First-principles data

Within r2SCAN+rVV10 shifted to the HSE06 gap, AgAuI2Cl2 (C2/c) is found to have a calculated absorption edge offset above E_g of 0.18 eV, a lowest photon energy with direct absorption coefficient α_dir ≥ 10 μm⁻¹ of 1.80 eV, a direct-transition absorption coefficient α(589 nm) of 47 per μm and an ideal PCE at 0.5 μm absorber thickness (direct transitions only) of 25.4 %.
Within r2SCAN+U shifted to the HSE06 gap, Mn5Si4O14 (P-1) is found to have a calculated absorption edge offset above E_g of 0.01 eV, a lowest photon energy with direct absorption coefficient α_dir ≥ 10 μm⁻¹ of 2.86 eV, a direct-transition absorption coefficient α(589 nm) of 0.00 per μm and an ideal PCE at 0.5 μm absorber thickness (direct transitions only) of 14.0 %.
Ba2CeTa2N6 (I4/mmm) was studied in r2SCAN shifted to the HSE06 gap, where its calculated absorption edge offset above E_g equals 0.29 eV, its lowest photon energy with direct absorption coefficient α_dir ≥ 10 μm⁻¹ equals 2.12 eV, its direct-transition absorption coefficient α(589 nm) equals 10 per μm and its ideal PCE at 0.5 μm absorber thickness (direct transitions only) equals 19.9 %.
Within r2SCAN shifted to the HSE06 gap, Zn5Se4S (R3m) is found to have a calculated absorption edge offset above E_g of 0.06 eV, a lowest photon energy with direct absorption coefficient α_dir ≥ 10 μm⁻¹ of 3.88 eV, a direct-transition absorption coefficient α(589 nm) of 0.00 per μm and an ideal PCE at 0.5 μm absorber thickness (direct transitions only) of 11.8 %.
Within r2SCAN shifted to the HSE06 gap + spin-orbit coupling, KTlPbSe2 (potassium thallium lead selenide) (C2/m) is found to have a calculated absorption edge offset above E_g of 0.23 eV, a lowest photon energy with direct absorption coefficient α_dir ≥ 10 μm⁻¹ of 1.77 eV, a direct-transition absorption coefficient α(589 nm) of 23 per μm and an ideal PCE at 0.5 μm absorber thickness (direct transitions only) of 25.4 %.
KMnTiS3 (potassium manganese titanium sulfide) (P-1) was studied in r2SCAN shifted to the HSE06 gap, where its calculated absorption edge offset above E_g equals 0.14 eV, its lowest photon energy with direct absorption coefficient α_dir ≥ 10 μm⁻¹ equals 1.87 eV, its direct-transition absorption coefficient α(589 nm) equals 8.3 per μm and its ideal PCE at 0.5 μm absorber thickness (direct transitions only) equals 24.4 %.
Pb3Se2I2 (C2/m) was studied in r2SCAN shifted to the HSE06 gap + spin-orbit coupling, where its calculated absorption edge offset above E_g equals 0.06 eV, its lowest photon energy with direct absorption coefficient α_dir ≥ 10 μm⁻¹ equals 1.89 eV, its direct-transition absorption coefficient α(589 nm) equals 18 per μm and its ideal PCE at 0.5 μm absorber thickness (direct transitions only) equals 30.6 %.
Within r2SCAN+U shifted to the HSE06 gap, CaMg14TiO16 (calcium magnesium titanium oxide) (P4/mmm) is found to have a calculated absorption edge offset above E_g of 1.71 eV, a lowest photon energy with direct absorption coefficient α_dir ≥ 10 μm⁻¹ of 4.23 eV, a direct-transition absorption coefficient α(589 nm) of 0.015 per μm and an ideal PCE at 0.5 μm absorber thickness (direct transitions only) of 1.1 %.